Calculations on the silicon vacancy in clinobarylite (BaBe2Si2O7) with r2SCAN with HSE06 band edges (remark: further charges may be stable) yield a (2+/1+) defect level above the top of the valence band of 1.63 eV, a (2+/1+) defect level below the bottom of the conduction band of 6.00 eV, a (1+/0) defect level above the top of the valence band of 2.15 eV, a (1+/0) defect level below the bottom of the conduction band of 5.49 eV, a (0/1-) defect level above the top of the valence band of 3.09 eV and a (0/1-) defect level below the bottom of the conduction band of 4.55 eV.
Calculations on the (10-1) facet of monoclinic LiBa2ReN4 (No. 11) (Ba termination above Li) with DFT (r2SCAN) yield an outward relaxation of surface Ba atoms relative to the slab center of -0.07 Å.